Simulation summary

* LaAl2Ge2 [P-3m1]: PET-OMAD-S (machine-learned potential) cell volume V 109.8 Å³, number of atoms in the cell 5, volume per atom 21.95 Å³
* zeta phase FeZn13: DFT (r2SCAN) unit-cell volume (Z = 2) 390.2 Å³
* Y3GaSc6N10 [Pm, no. 6]: DFT (PBEsol) unit cell volume 241.4 Å³, number of atoms in the cell 20, volume per atom 12.07 Å³
* Y4Ni2SiGe3 [Cm]: PET-OMat-S (machine-learned potential) unit-cell volume (20 atoms) 394.6 Å³, volume per atom 19.73 Å³
* CsHF [C2/m]: SOGGA unit cell volume 269.8 Å³, number of atoms in the cell 12
* CaMoO3 [Pnma, no. 62]: hybrid DFT (HSE06) cell volume V 236.4 Å³, number of atoms in the cell 20, volume per atom 11.82 Å³
* LaIrGe3 [I4mm, no. 107]: hybrid DFT (HSE06) conventional cell volume 198.0 Å³, number of atoms in the cell 10
* Ba2WO5 [Pnma, no. 62]: hybrid DFT (HSE06) conventional cell volume (Z = 4) 491.5 Å³
* SrIrP [P-6m2, no. 187]: r²SCAN+rVV10 unit cell volume 64.20 Å³, number of formula units Z 1
* VPtSi [F-43m, no. 216]: MACE-MPA-0 (machine-learned potential) volume of the unit cell 193.8 Å³, number of formula units Z 4
* AcFeO3 [Pm-3m, no. 221]: r²SCAN+U cell volume 63.05 Å³, number of formula units Z 1
* Rh2CoAl3 [Cmmm, no. 65]: DFT (PBEsol) volume of the unit cell (12 atoms) 152.0 Å³
* Rb3K3Cd6As5P [P31m, no. 157]: hybrid DFT (HSE06) cell volume 560.8 Å³, number of atoms in the cell 18, volume per atom 31.15 Å³
* Pb2TiRuO6 [I4/m]: DFT (r2SCAN) cell volume (Z = 2) 244.8 Å³
* Sc2HfIr [Cmcm, no. 63]: DFT (r2SCAN) unit-cell volume 334.9 Å³, number of formula units Z 4, volume per atom 20.93 Å³
* Mg4ZnSe2Te3 [Cm, no. 8]: PET-MAD-S 1.6 (machine-learned potential) conventional cell volume 592.9 Å³, number of atoms in the cell 20, volume per atom 29.64 Å³
* HfGeSe [P4/nmm]: DFT (PBE) cell volume (6 atoms) 114.7 Å³
* AlNiCu4 [P4/mmm]: DFT (r2SCAN) unit-cell volume (Z = 1) 70.16 Å³
* Ag2HgSnSe2S2 [C2, no. 5]: PET-OMAD-S+D3(BJ) (machine-learned potential) cell volume V (16 atoms) 393.1 Å³
* KGeSb [R3m, no. 160]: r²SCAN+rVV10 volume of the conventional unit cell (hexagonal axes, 9 atoms) 283.6 Å³
* CaAuO2 [C2/m, no. 12]: DFT (LDA) unit-cell volume (16 atoms) 212.1 Å³, volume per atom 13.25 Å³
* Au7Cd3 [C2/m, no. 12]: PET-MAD-S 1.6 (machine-learned potential) cell volume (20 atoms) 366.8 Å³, volume per atom 18.34 Å³
* 2H-ScCuO2 [P63/mmc]: DFT (PBE) volume of the unit cell 104.8 Å³, number of atoms in the cell 8, volume per atom 13.10 Å³
* ScAuHg [P4/mmm, no. 123]: DFT (r2SCAN) cell volume V (Z = 2) 118.8 Å³, volume per atom 19.80 Å³
* Y2Ni3ZnSi4 [P-4m2]: DFT (r2SCAN) cell volume (10 atoms) 151.1 Å³, volume per atom 15.11 Å³
* Ge4SiC [P3m1, no. 156]: GFN1-xTB (tight binding) cell volume V 117.8 Å³, number of atoms in the cell 6
* IrN2 [P21/c]: DFT (r2SCAN) conventional cell volume 109.9 Å³, number of formula units Z 4
* Ca4Au2Se [P2_1/m, no. 11]: DFT (r2SCAN) volume of the conventional unit cell 428.4 Å³, number of atoms in the cell 14, volume per atom 30.60 Å³
* NaPbMnF6 [P321, no. 150]: PBE+U volume of the conventional unit cell (Z = 3) 418.2 Å³
* Y2Ni3 [Cmce, no. 64]: DFT (r2SCAN) unit cell volume (20 atoms) 345.8 Å³, volume per atom 17.29 Å³
* FeBi2F8 [C2/m, no. 12]: hybrid DFT (HSE06) cell volume (22 atoms) 328.6 Å³, volume per atom 14.94 Å³
* Pb2SnTiO6 [P4mm, no. 99]: SevenNet-l3i5 (machine-learned potential) cell volume 138.0 Å³, number of formula units Z 1, volume per atom 13.80 Å³